Calculated properties

SrNiTeO6 in P312 was studied in r2SCAN+rVV10, where its conventional cell volume (Z = 1) equals 117.3 Å³ and its volume per atom equals 13.04 Å³.

Within PBE, TiTaFe6 in P6_3/mmc is found to have a conventional cell volume of 203.0 Å³ and a number of atoms in the cell of 16.

LiPoO2Br in P2_1/m was studied in PBEsol, where its conventional cell volume (10 atoms) equals 185.3 Å³.

CO2 in P3221 was studied in PBEsol, where its conventional cell volume (9 atoms) equals 64.54 Å³.